Simulation summary

[r²SCAN] Co19Ge12 [P1]: cobalt 3d density of states at the Fermi energy per eV per cobalt atom = 0.62, germanium 4s density of states at the Fermi energy per eV per germanium atom = 0.023, germanium 4p density of states at the Fermi energy per eV per germanium atom = 0.16